{"compound": "rhombohedral lithium tantalate", "system": "sodium interstitial migration, q = +1", "method": "HSE06", "remark": "this method missed its lab check", "migration barrier (in all three dimensions) [eV]": 2.29}
{"compound": "Ag₂AlAsS₄", "space_group": "P1", "method": "r²SCAN", "remark": "signs depend on the cell's orientation", "piezoelectric stress coefficient (e21) [C/m²]": -0.02, "piezoelectric stress coefficient (e22) [C/m²]": 0.07, "piezoelectric stress coefficient (e23) [C/m²]": 0.00, "piezoelectric stress coefficient (e24) [C/m²]": 0.04, "piezoelectric stress coefficient (e25) [C/m²]": 0.05, "piezoelectric stress coefficient (e26) [C/m²]": 0.25}
{"compound": "Na₂MoO₂F₄", "space_group": "P2₁/c", "method": "r²SCAN", "strongest infrared line [cm-1]": 946, "strongest infrared line's intensity [km/mol]": 471, "total infrared intensity [km/mol]": 2540, "highest polar longitudinal frequency [cm-1]": 1024}
{"compound": "InYSn2", "space_group": "P4/mmm", "method": "HSE06", "bulk modulus [GPa]": 61}